Calculated properties

Compound; Space group; Case; Theory; Result
LiMn2VO6; R3, #146; transition: Curie; r²SCAN+rVV10 fit to orders, mean field; mean-field estimate of the Curie point from J_ij fitted to spin-configuration energies 316 K
ZnCo3Fe8O16; P-4m2, #115; transition: Curie; r²SCAN+U fit to orders; "mean-field estimate of the Curie point from J_ij fitted to spin-configuration energies 348 K; Weiss temperature θ from a fit to spin-configuration energies -240 K; spin-wave bandwidth from exchange constants fitted to magnetic orderings 98 meV; spin wave stiffness coefficient from exchange constants fitted to spin configurations 73 meV Å²"